Calculated properties

Compound	Symmetry	Theory	Cell volume V (12 atoms) [Å³]
PtSi2C2Sn	Imm2	DFT-PBE	172.3